First-principles data

Formula & Space group & Case & Functional & Remark & Result \\
\hline
AuZnIn & F-43m & - & PET-OMAD-S (machine-learned potential) & - & lowest zone-center optical phonon frequency (negative if imaginary) 115.6 cm^-1 \\
MgNb2Ru5B2 & P4/mbm & - & r2SCAN meta-GGA & - & Nb 4d PDOS per atom integrated over occupied states 4.0; centre of gravity of the occupied Nb 4d states with respect to the Fermi energy -2.68 eV; Ru 4d PDOS per atom integrated over occupied states 7.3; centre of gravity of the occupied Ru 4d states with respect to the Fermi energy -2.65 eV; B 2p PDOS per atom integrated over occupied states 2.4; centre of gravity of the occupied B 2p states with respect to the Fermi energy -4.27 eV \\
ZnAuF5 & P-1 & - & r2SCAN meta-GGA & - & highest polar longitudinal optical phonon frequency 644 cm^-1 \\
BaCaNiSbO6 & F-43m & - & TM & - & average volume per atom 12.3 A^3/atom \\
fresnoite (Ba2TiSi2O8) & - & Ba 3d5/2 core-level photoemission & HSE06 hybrid DFT & - & core-level-to-VBM binding energy difference 773.11 eV \\
Bi2O2BrCl & P4mm & - & r2SCAN+D4 & - & shear modulus 29 GPa; modulus of elasticity in tension 71 GPa \\
bulk 2H-molybdenum disulfide & - & H(i) diffusion, charge state +1 & r2SCAN meta-GGA & this method missed its lab check & migration energy barrier E_m within the (0 0 1) plane 0.19 eV \\
Cd4Sn3 & R-3m & - & r2SCAN meta-GGA & - & magnetization M 0.00 μB/atom \\
SrBi & P4/mmm & - & r2SCAN+rVV10 & - & wavelength at the reflectance minimum 430 nm; minimum reflectance of the dip 20 % \\
Ba3(BO3)2 & R-3c & electrons & HSE06+SOC & - & maximum S²σ/τ at 300 K for abs(S) ≥ 100 μV/K 2.9 ×10¹⁰ W/(m K² s) \\
BaSr4Ni & C2/c & - & r2SCAN meta-GGA & - & normalized volume derivative of the magnetic moment, (V/M)(dM/dV) -0.76; bulk modulus 12.2 GPa \\
MgScNb2N4 & P2/m & - & r2SCAN meta-GGA & - & bulk modulus 250 GPa \\
LaGaTeO6 & P-31c & holes & HSE06+SOC & - & absolute Seebeck coefficient S(T = 600 K) at doping level N = 1e+18 cm⁻³ 827 uV/K; absolute Seebeck coefficient S(T = 600 K) at doping level N = 1e+19 cm⁻³ 628 uV/K; absolute Seebeck coefficient S(T = 600 K) at doping level N = 1e+20 cm⁻³ 430 uV/K; absolute Seebeck coefficient S(T = 600 K) at doping level N = 1e+21 cm⁻³ 234 uV/K \\
AuAgPd6In4 & P3m1 & - & HSE06 hybrid DFT & doubtful: it includes the strain energy of another functional's geometry & heat of formation -0.56 eV atom⁻¹ \\
TlAcW2O8 & C2/c & - & r2SCAN meta-GGA & - & average volume per atom 15.1 A^3/atom \\
Cu3TaSe2S2 (001) & Cmm2 & - & r2SCAN meta-GGA & - & surface energy 0.48 J m⁻² \\
Zn2GaO2N & Cmc21 & - & r2SCAN meta-GGA & - & peak center of the strongest Raman line 265 cm^-1; integrated intensity of the strongest Raman line as a percentage of the total 48; scattering efficiency of the strongest Raman-active phonon 150 ×10⁻⁹ per cm per sr; Raman efficiency summed over all modes 310 ×10⁻⁹ per cm per sr; ⟨ε_∞⟩ 4.70 \\
MgPd2Cu2 & C2/m & - & r2SCAN meta-GGA & - & bulk modulus 134 GPa \\
TiNiRhPd & Pmmm & - & r2SCAN+SOC & - & μ_orb of Ti (spins ∥ a) -0.004 Bohr magnetons; μ_orb of Ni (spins ∥ a) 0.033 Bohr magnetons \\
cubic scandium oxide & - & zirconium–vacancy defect pair (Zr(Sc)–V(O)) & r2SCAN meta-GGA & - & minimum energy found with respect to the nearest pair for charge +3 and defect–defect distance 3.68 Å -0.43 eV; minimum energy found with respect to the nearest pair for charge +3 and defect–defect distance 3.9 Å -0.45 eV; minimum energy found with respect to the nearest pair for charge +3 and defect–defect distance 4.16 Å -0.49 eV; minimum energy found with respect to the nearest pair for charge +3 and defect–defect distance 4.17 Å -0.49 eV; minimum energy found with respect to the nearest pair for charge +3 and defect–defect distance 4.18 Å -0.44 eV; minimum energy found with respect to the nearest pair for charge +3 and defect–defect distance 4.2 Å -0.42 eV \\
AuCoO2 & R-3m & (11-20) surface, 12.9 Å film & r2SCAN meta-GGA & - & vacuum work function 4.93 eV \\
MgNi3Si6 & R-3m & - & r2SCAN meta-GGA & - & wavelength at the reflectance minimum 740 nm; minimum reflectance of the dip 39 % \\
NaRb2N & C2 & - & DFT (PBEsol) & - & average volume per atom 29.2 A^3/atom \\
PbS(110) [Fm-3m]/CdTe(110) [F-43m] interface, lattice match 2 & - & - & r2SCAN+rVV10 with HSE06 band edges & - & valence band offset ΔE_v (positive if lower in CdTe) 0.507 eV; conduction band offset ΔE_c (positive if lower in CdTe) -0.341 eV \\
MgPt6Sb & P4/mmm & - & r2SCAN meta-GGA & - & heat of formation -0.44 eV atom⁻¹ \\
Ca2PtZn2 & C2/m & - & r2SCAN meta-GGA & - & mean Bader basin volume V_Bader of Ca 15.2 Å³; mean Bader basin volume V_Bader of Pt 31.2 Å³; mean Bader basin volume V_Bader of Zn 25.4 Å³ \\
LiMnN2 & I-42d & - & r2SCAN meta-GGA & - & largest site-resolved magnetic moment 1.46 Bohr magnetons; saturation magnetic polarisation J_s 0.00 T; min(E_non-FM) − E_FM -10 meV per magnetic atom \\
CaMg5Ta2O2N6 & P1 & - & r2SCAN meta-GGA & - & optical permittivity ε_opt 6.20; lowest Γ-point optical vibrational wavenumber 21 cm^-1; frequency of the highest optical mode at the Γ point (LO–TO splitting included) 836 cm^-1; average frequency of the IR-active modes 23 cm^-1 \\
Sr2Au4Ga3Si & P-4m2 & - & r2SCAN meta-GGA & - & theoretical VBM–CBM gap 0.00 eV \\
Nb6Mo5Mn & Immm & - & DFT (PBEsol) & - & elastic-constant Debye temperature T_D 408.0 K \\
YZnBC & P4/nmm & - & HSE06 hybrid DFT & - & lowest zone-center optical phonon frequency (negative if imaginary) 106.5 cm^-1 \\
a-Sb16Te49S35 & - & - & r2SCAN+rVV10 & a learned potential made the glass & density (d) 4.903 g/cm^3; modulus of elasticity in tension 19.824 GPa; average atomic coordination 2.343; average bond distance 2.624 Å; E_form 0.005 eV atom⁻¹ \\